Calculated properties

| crystal | space group | method | computed direct bandgap E<sub>g</sub>,dir (G0W0 with SOC) [eV] | computed G0W0+SOC direct–fundamental gap difference [eV] |
|---|---|---|---|---|
| CsRbKAuPb<sub>3</sub>Sn | No. 11 | G0W0 from r2SCAN (with r2SCAN's spin-orbit coupling added) | 1.19 | 0.04 |
| Be2TeSe | P-4m2 | G0W0 from r2SCAN (with r2SCAN's spin-orbit coupling added) | 3.01 | 0.00 |
| Mg<sub>6</sub>Se<sub>5</sub>S | No. 12 | G0W0 from r2SCAN (with r2SCAN's spin-orbit coupling added) | 3.80 | 0.27 |
| Sr4Sb2Se | Pbam | G0W0 from r2SCAN (with r2SCAN's spin-orbit coupling added) | 1.24 | 0.00 |
| AgCd<sub>2</sub>AlSe<sub>4</sub> | No. 121 | G0W0 from r2SCAN (with r2SCAN's spin-orbit coupling added) | 2.01 | 0.00 |